Calculated properties

## polar orthorhombic zirconium dioxide, calcium incorporated on the zirconium sublattice
r2SCAN with HSE06 band edges results
remark: further charges may be stable
photoluminescence linewidth at room temperature for recombination of a conduction-band electron with the defect in charge state -1: 0.66 eV

## K3NaTh2O6 (#15)
DFT-r2SCAN results
hole effective mass along [100]: 4.2 m_e
hole effective mass along the b axis: 4.3 m_e